Simulation summary

Q: What does r²SCAN+U give for EuWF6 (space group C2/m)?
A: The plasma energy ħω_p is 0.50 eV, the √⟨v_F²⟩ is 0.49 ×10⁵ m/s, the λ × ρ0 is 115 ×10⁻¹⁶ Ω m², the minimum unscreened plasma frequency is 0.14 eV, the max. plasma freq. is 0.61 eV and the product of bulk resistivity and mean free path (ρ0λ) along the optimal axis is 80.1 ×10⁻¹⁶ Ω m².

Q: What does r²SCAN+rVV10 with HSE06 band edges give for La substituting for Ba in BaAu2SnS4 (space group C2221) (remark: further charges may be stable)?
A: The transition level ε(+/−) measured from the VBM is 1.15 eV and the transition level ε(+/−) measured down from the CBM is 0.33 eV.

Task: estimate the r²SCAN result for BaPtRuO6 (space group P312) (T = 300 K).
Answer: phonon frequency below which 50% of the heat is carried 61 1/cm and phonon frequency below which 90% of the heat is carried 161 1/cm

Task: estimate the r²SCAN + SOC result for Cs6OS2 (space group P21/c).
Answer: magnitude of the valence-band spin splitting 0.00 meV, α (VB spin splitting) 0.00 eV Å, spin splitting of the conduction band 0.00 meV and spin-splitting parameter α of the conduction band 0.00 eV Å

Task: estimate the r²SCAN result for NbVPd4 (space group C2/m).
Answer: Nb-4d N(EF) per eV per Nb atom 0.77, V-3d N(EF) per eV per V atom 0.98 and Pd-4d N(EF) per eV per Pd atom 0.20

Task: estimate the r²SCAN result for Ge4PbC3 (space group P3m1) (on the lattice of Ge4SnC3).
Answer: min. optical phonon freq. at Γ (imag. as negative) 54.14 1/cm

Q: What does r²SCAN give for CaMg2Ga10 (space group Fmmm)?
A: The Ca-3d N(EF) per eV per Ca atom is 0.27, the Ga-4s N(EF) per eV per Ga atom is 0.12 and the Ga-4p N(EF) per eV per Ga atom is 0.29.

Q: What does r²SCAN give for CaCu8In3 (space group R3m)?
A: The occupation n_3d per Cu atom is 9.8, the occupied Cu 3d band center relative to the Fermi level is -2.97 eV, the occupation n_5s per In atom is 1.3, the occupied In 5s band center relative to the Fermi level is -5.66 eV, the occupation n_5p per In atom is 2.6 and the occupied In 5p band center relative to the Fermi level is -3.41 eV.